DFT results

PBEsol+DMFT predicts that Mn2Hf2CSi2 (I4/mmm) has a linear specific heat coefficient γ of 37.688 mJ/(mol K²).

PBEsol+DMFT gives Mo2Ge (P-31m) a linear specific heat coefficient γ of 4.269 mJ/(mol K²).

PBEsol+DMFT gives L12 Ni3Pt (#221) (+2% biaxial strain in (110), no Poisson relaxation) a linear specific heat coefficient γ of 47.64 mJ/(mol K²).

PBEsol+DMFT gives O2Sn2Ti5V (#38) a linear specific heat coefficient γ of 23.19 mJ/(mol K²).

PBEsol+DMFT predicts that ZrMoN (P4/nmm) has a linear specific heat coefficient γ of 3.006 mJ/(mol K²).

PBEsol+DMFT gives FeGa2Ti2 (#127) a linear specific heat coefficient γ of 19.610 mJ/(mol K²).

PBEsol+DMFT predicts that RuV5 (#65) has a linear specific heat coefficient γ of 18.216 mJ/(mol K²).

PBEsol+DMFT gives SnTi6Zn (#123) (ε_biax = -0.75% in the (001) plane) a linear specific heat coefficient γ of 26.392 mJ/(mol K²).

PBEsol+DMFT predicts that Si4TaTi2W (#25) has a linear specific heat coefficient γ of 9.640 mJ/(mol K²).

PBEsol+DMFT gives Hf2N3Nb (#71) a linear specific heat coefficient γ of 4.470 mJ/(mol K²).

PBEsol+DMFT predicts that MnP-type SV has a linear specific heat coefficient γ of 7.310 mJ/(mol K²).

PBEsol+DMFT predicts that Al9NiPt5 (#146) has a linear specific heat coefficient γ of 7.05 mJ/(mol K²).

PBEsol+DMFT gives PtRuScSn (#119) a linear specific heat coefficient γ of 2.600 mJ/(mol K²).

PBEsol+DMFT gives C2N2NbW3 (#25) a linear specific heat coefficient γ of 5.384 mJ/(mol K²).

PBEsol+DMFT predicts that TiIrCoAl (F-43m) (at 8 GPa) has a linear specific heat coefficient γ of 19.432 mJ/(mol K²).

PBEsol+DMFT predicts that Co4Cu3 (I4/mmm) (-1% uniaxial strain along [100]) has a linear specific heat coefficient γ of 94.36 mJ/(mol K²).